Simulation summary

compound & symmetry & theory & result \\
\hline
SnPdGd & Pnma & r²SCAN & unit cell volume (Z = 4) 269.8 Å³; volume per atom 22.48 Å³ \\
thorium monoarsenide & Pm-3m & r2SCAN+D4 & cell volume (2 atoms) 48.14 Å³; volume per atom 24.07 Å³ \\
CaCs2F4 & I4/mmm & GGA-PBEsol & unit cell volume 294.2 Å³; number of formula units Z 2 \\
RhNaSe2 & R-3m & SCAN & conventional cell volume (hexagonal axes) 241.1 Å³; number of atoms in the cell 12 \\
Zr6MgSc & Amm2 & r²SCAN & volume of the unit cell 373.3 Å³; number of atoms in the cell 16 \\
CuPt3 & P4/mmm & GGA-PBEsol & cell volume V 56.61 Å³; number of atoms in the cell 4 \\
Hg2MgS3 & Cmc2_1 & r2SCAN+rVV10 & volume of the conventional unit cell (Z = 4) 587.8 Å³ \\
Zn3Cd3S2Te4 & P3m1 & GGA-PBEsol & unit cell volume 334.6 Å³; number of formula units Z 1 \\
IrNdSi3 & I4mm & r²SCAN & unit cell volume (Z = 2) 176.9 Å³ \\
VTaN2 & P-6 & SevenNet-0 (machine-learned potential) & unit cell volume 127.1 Å³; number of formula units Z 3 \\
NiPtIr2 & I-4m2 & r²SCAN & conventional cell volume 108.7 Å³; number of formula units Z 2; volume per atom 13.59 Å³ \\
AuIrLaCa & Amm2 & PET-OMat-S (machine-learned potential) & cell volume (8 atoms) 199.3 Å³ \\
Cr3MgNa4O12 & C2/c & r²SCAN & conventional cell volume 1043 Å³; number of formula units Z 4 \\
PbSnSTe & R3m & r²SCAN & cell volume V (hexagonal axes) 352.5 Å³; number of atoms in the cell 12 \\
iron monotelluride & P6_3/mmc & GGA-PBEsol & unit cell volume 150.4 Å³; number of atoms in the cell 8 \\
As3BN4 & P-43m & rev-vdW-DF2 & cell volume V 98.31 Å³; number of formula units Z 1 \\